First-principles data

compound & symmetry & case & method & remark & result \\
\hline
bilayer with Mo$_{0.25}$W$_{0.75}$Te$_2$ on top of PtSe$_2$ & - & - & r2SCAN+rVV10 with HSE06 band edges & - & conduction band lineup (Mo$_{0.25}$W$_{0.75}$Te$_2$ measured from PtSe$_2$) 0.355 eV \\
hexagonal BN (0001) with a L21 Co$_2$FeSi (111) overlayer & - & - & r2SCAN+rVV10 & - & shortest nearest-neighbour distance across the interface 3.41 Å; interfacial dipole 0.54 eV \\
Sc10Ga3As3 & P-62m & - & DFT (r2SCAN) & - & mean atomic volume 20 Å3/atom \\
C2 N2 S2 Sn1 & P$\bar{1}$ & - & HSE06+BSE & - & binding energy E$_{bind}$ of the lowest momentum-direct exciton 0.547 eV; energy of the first bright exciton 2.696 eV; refractive index at λ = 589 nm from the Bethe–Salpeter equation 2.694 \\
Al3 Ge1 Sr2 & R$\bar{3}$m & - & DFT (r2SCAN) & - & imaginary part of the interband dielectric function at 3 eV 13; imaginary part of the interband dielectric function at 5 eV 6.4 \\
F4 Se1 Y2 & R$\bar{3}$m & - & DFT (r2SCAN) & - & ab-plane hole mass 0.74 m0 \\
Ag3 O12 Rh4 Sr1 & Im$\bar{3}$ & - & DFT (r2SCAN) & - & Fermi-level DOS projected onto Ag 4d orbitals (per eV per Ag atom) 0.098; Fermi-level DOS projected onto Sr 4d orbitals (per eV per Sr atom) 0.003; Fermi-level DOS projected onto Rh 4d orbitals (per eV per Rh atom) 0.85; Fermi-level DOS projected onto O 2p orbitals (per eV per O atom) 0.23 \\
NiTi martensite & - & +1.2% shear, axes [100] and [010] & MEAM (force field) & doubtful: it relaxed to a cell whose proportions differ from the given one's by over 8% & frequency of the lowest Γ-point optical mode (negative values denote imaginary frequencies) 195.7 cm⁻¹ \\